Computed values

Q: What does r²SCAN give for Sr5Ge3F (I4/mcm)?
A: The energy above hull is 2 meV/atom, the cohesive energy is 3.66 eV/atom, the states at Fermi level is 0.44 per eV per atom, the unenhanced Sommerfeld coefficient is 9.36 mJ/(mol K²) and the density is 4.32 g/cm³.

Task: estimate the r²SCAN result for RbTi₂OSe₂ (P4/mmm, tetragonal).
Answer: energy above hull 0.0 meV/atom, cohesive energy 4.95 eV/atom, states at Fermi level 0.22 per eV per atom, unenhanced Sommerfeld coefficient 3.06 mJ/(mol K²) and density 4.60 g/cm³

Task: estimate the r²SCAN result for rhodium disulphide (RhS₂) (Pa3̄, cubic).
Answer: vibrational entropy (50 K) 4.5 J/(mol K), vibrational entropy (100 K) 20.4 J/(mol K), vibrational entropy (200 K) 54.0 J/(mol K), vibrational entropy (298 K) 79.5 J/(mol K), vibrational entropy (600 K) 129.0 J/(mol K) and vibrational entropy (1000 K) 166.5 J/(mol K)

Q: What does PBEsol+DMFT give for Fe3Co3Pt2 (P21/m) (2 + 2 superlattice)?
A: The electronic heat capacity coefficient γ is 129.92 mJ/(mol K²).

Q: What does PBEsol+DMFT give for Sr2RhPtSi2 (P-4m2) (on the lattice of Sr2RhCoSi2)?
A: The electronic heat capacity coefficient γ is 4.770 mJ/(mol K²).

Task: estimate the a learned potential, harmonic, on a structure that the potential relaxed and DFT didn't result for ferrous tantalate (FeTa₂O₆) (P4₂/mnm, tetragonal).
Answer: ratio of the lowest phonon gap's upper edge to its lower (1 if there is no gap) by a learned potential 1, zero-point energy by a learned potential 67.3 meV per atom and vibrational entropy at 298 K by a learned potential 181.8 J/(mol K)

Q: What does r²SCAN give for Sr₂Ca₃Ga₄ (P2₁/c, monoclinic)?
A: The energy above hull is 34 meV/atom, the cohesive energy is 2.81 eV/atom, the states at Fermi level is 0.69 per eV per atom, the unenhanced Sommerfeld coefficient is 14.58 mJ/(mol K²) and the density is 3.51 g/cm³.

Task: estimate the PBEsol+DMFT result for La₂Rh₃Ge (R3̄m, rhombohedral) ((0001) plane strained biaxially by -1.5%).
Answer: electronic heat capacity coefficient γ 8.070 mJ/(mol K²)

Q: What does PBEsol+DMFT give for Ru₂Te₃ (R3̄, rhombohedral)?
A: The electronic heat capacity coefficient γ is 9.350 mJ/(mol K²).

Q: What does r²SCAN give for Nb2VRu (P4/mmm)?
A: The energy above hull is 27 meV/atom, the cohesive energy is 6.21 eV/atom, the states at Fermi level is 0.55 per eV per atom, the unenhanced Sommerfeld coefficient is 5.16 mJ/(mol K²) and the density is 8.98 g/cm³.

Task: estimate the r²SCAN result for Ba(BF₄)₃ (P6₃/m, hexagonal).
Answer: energy above hull 65 meV/atom, cohesive energy 5.04 eV/atom, states at Fermi level 0.73 per eV per atom, unenhanced Sommerfeld coefficient 27.7 mJ/(mol K²) and density 2.69 g/cm³

Task: estimate the r²SCAN result for MgPt6Al8 (R-3).
Answer: energy above hull 6 meV/atom, cohesive energy 5.35 eV/atom, states at Fermi level 0.21 per eV per atom, unenhanced Sommerfeld coefficient 7.3 mJ/(mol K²), density 9.66 g/cm³ and formation energy with spin-orbit coupling -1.032 eV/atom

Task: estimate the PBEsol+DMFT result for Cu₃Ru₃Ir₂ (P6̄m2, hexagonal) (superlattice period 1 + 1).
Answer: electronic heat capacity coefficient γ 25.016 mJ/(mol K²)

Task: estimate the r²SCAN result for MgRhCuAu (F-43m).
Answer: energy above hull 40 meV/atom, cohesive energy 3.90 eV/atom, states at Fermi level 0.22 per eV per atom, unenhanced Sommerfeld coefficient 2.12 mJ/(mol K²), density 11.12 g/cm³ and formation energy with spin-orbit coupling -0.297 eV/atom

Task: estimate the r²SCAN+rVV10 result for SbAs₂P (Pm, monoclinic).
Answer: energy above hull 88 meV/atom, cohesive energy 3.03 eV/atom, states at Fermi level 0.10 per eV per atom, unenhanced Sommerfeld coefficient 0.92 mJ/(mol K²), density 5.27 g/cm³ and formation energy with spin-orbit coupling 0.086 eV/atom

Task: estimate the r²SCAN+rVV10 result for a-Sb₂₀Ag₁₅Ge₁₅Se₅₀ (remark: a learned potential made the glass).
Answer: vibrational entropy at 300 K 5.35 k_B per atom and zero-point energy 22.5 meV/atom

Task: estimate the PBEsol+DMFT result for ErTiSi (P4/nmm).
Answer: electronic heat capacity coefficient γ 8.010 mJ/(mol K²)

Task: estimate the PBEsol+DMFT result for Ag₄CoAl₅ (P4/mmm, tetragonal).
Answer: electronic heat capacity coefficient γ 11.84 mJ/(mol K²)

Task: estimate the r²SCAN+rVV10 result for CoV₂Te₆ (C2/m, monoclinic).
Answer: energy above hull 86 meV/atom, cohesive energy 3.66 eV/atom, states at Fermi level 0.49 per eV per atom, unenhanced Sommerfeld coefficient 10.44 mJ/(mol K²), density 6.84 g/cm³ and formation energy with spin-orbit coupling -0.342 eV/atom

Q: What does r²SCAN give for barium diazide (Ba(N₃)₂) (P2₁/m, monoclinic)?
A: The isochoric heat capacity (50 K) is 37.8 J/(mol K), the isochoric heat capacity (100 K) is 76.3 J/(mol K), the isochoric heat capacity (200 K) is 105.0 J/(mol K), the isochoric heat capacity (298 K) is 119.7 J/(mol K), the isochoric heat capacity (600 K) is 143.5 J/(mol K) and the isochoric heat capacity (1000 K) is 158.2 J/(mol K).

Task: estimate the r²SCAN result for Mg₁₄AgGa (Amm2, orthorhombic).
Answer: energy above hull 50 meV/atom, cohesive energy 1.87 eV/atom, states at Fermi level 0.36 per eV per atom, unenhanced Sommerfeld coefficient 13.8 mJ/(mol K²) and density 2.50 g/cm³

Q: What does r²SCAN give for CaHf₂Rh₃ (P4/mmm, tetragonal)?
A: The energy above hull is 0.0 meV/atom, the cohesive energy is 6.03 eV/atom, the states at Fermi level is 0.51 per eV per atom, the unenhanced Sommerfeld coefficient is 7.20 mJ/(mol K²), the density is 10.63 g/cm³ and the formation energy with spin-orbit coupling is -0.846 eV/atom.

Task: estimate the a learned potential, harmonic, on a structure that the potential relaxed and DFT didn't result for Na₂SbBr₅ (P1̄, triclinic).
Answer: ratio of the lowest phonon gap's upper edge to its lower (1 if there is no gap) by a learned potential 1.14, zero-point energy by a learned potential 20.1 meV per atom and vibrational entropy at 298 K by a learned potential 374.4 J/(mol K)

Q: What does GGA-PBEsol give for elemental lead (Pb) (Fm3̄m, cubic)?
A: The mean linear thermal expansion coefficient at 300 K is 23.72 10⁻⁶/K, the mean Grüneisen parameter at 300 K is 2.394, the heat capacity at constant pressure at 300 K is 26.47 J/(mol K) and the entropy at 298.15 K is 62.13 J/(mol K).
When Pb (Fm-3m) is measured, the linear thermal expansion coefficient is 29.1 10⁻⁶/K (fcc, 293 to 373 K, mean coefficient), the Grüneisen parameter is 2.7 (close-packed), the heat capacity is 26.9 J/(mol K) (face-centered cubic) and the standard entropy is 64.81 J/(mol K) (cubic, 298 K).

Task: estimate the PBEsol+DMFT result for Mo₄Cr (P1̄, triclinic).
Answer: electronic heat capacity coefficient γ 8.925 mJ/(mol K²)

Task: estimate the PBEsol+DMFT result for TaNbAsBi (Pmm2, orthorhombic).
Answer: electronic heat capacity coefficient γ 0.296 mJ/(mol K²)

Task: estimate the r²SCAN, harmonic, at constant volume result for W₅Si₆ (I4/mmm, tetragonal).
Answer: harmonic heat capacity at 298 K by r2SCAN 239 J/(mol K)

Q: What does GGA-PBEsol give for ruthenium monosilicide (RuSi) (P4/nmm, tetragonal)?
A: The lowest optical phonon at the zone centre (negative if imaginary) is 146.7 cm⁻¹, the mean linear thermal expansion coefficient at 300 K is 5.906 10⁻⁶/K, the mean Grüneisen parameter at 300 K is 1.443, the heat capacity at constant pressure at 300 K is 43.92 J/(mol K) and the entropy at 298.15 K is 47.68 J/(mol K).

Q: What does r²SCAN give for D024 HfPt₃?
A: The vibrational entropy (50 K) is 18.0 J/(mol K), the vibrational entropy (100 K) is 60.4 J/(mol K), the vibrational entropy (200 K) is 120.4 J/(mol K), the vibrational entropy (298 K) is 158.4 J/(mol K), the vibrational entropy (600 K) is 227.2 J/(mol K) and the vibrational entropy (1000 K) is 278.0 J/(mol K).

Q: What does r²SCAN give for Ti6PdGe2 (P-62m)?
A: The energy above hull is 69 meV/atom, the cohesive energy is 4.97 eV/atom, the states at Fermi level is 0.55 per eV per atom, the unenhanced Sommerfeld coefficient is 11.70 mJ/(mol K²) and the density is 6.04 g/cm³.

Q: What does r²SCAN+rVV10 give for La₂YMgO (P4/mmm, tetragonal)?
A: The energy above hull is 38 meV/atom, the cohesive energy is 4.81 eV/atom, the states at Fermi level is 0.85 per eV per atom, the unenhanced Sommerfeld coefficient is 10.05 mJ/(mol K²) and the density is 5.35 g/cm³.

Task: estimate the PBEsol+DMFT result for V₂MoTiN₄ (P6̄m2, hexagonal).
Answer: electronic heat capacity coefficient γ 16.440 mJ/(mol K²)